| formula | space group | case | method | median heat-carrier MFP [nm] | thermal-conductivity-weighted median phonon group velocity [km s⁻¹] | τ_median of heat-conducting phonons [ps] |
|---|---|---|---|---|---|---|
| NbRhSn | F-43m | at 600 K | r2SCAN | 33 | 2.7 | 10 |
| Cu2InAlS4 | I-42m | at 300 K | r2SCAN | 210 | 2.7 | 50 |
| BaMoO3(SeO3) | P21/c | at 300 K | r2SCAN | 6.8 | 1.9 | 3.6 |
| Y2FeRuO7 | Imma | at 300 K | r2SCAN+U | 31 | 3.6 | 6.9 |
| calcium monophosphide | P-62m | at T = 300 K | r2SCAN | 27 | 3.5 | 7.9 |
| Gd3WO6Cl3 | P63/m | at T = 300 K | r2SCAN | 19 | 2.5 | 7.1 |
| Cr2VS4 | Cm | at T = 300 K | r2SCAN | 56 | 3.4 | 15 |
| Ba2CoGe2O7 | P-421m | at 600 K | r2SCAN+U | 14 | 2.3 | 6.4 |
| SrMg14FeO16 | Pmmm | at T = 300 K | r2SCAN+U | 3.5 | 4.1 | 1.0 |
| Sc4Se5S | C2/m | at T = 600 K | r2SCAN | 14 | 2.2 | 6.1 |
| CdIn2SnAs4 | I-42m | at T = 300 K | r2SCAN+rVV10 | 300 | 2.1 | 140 |
| Al2SbTe4 | P4/nnc | at T = 600 K | r2SCAN+rVV10 | 30 | 1.6 | 17 |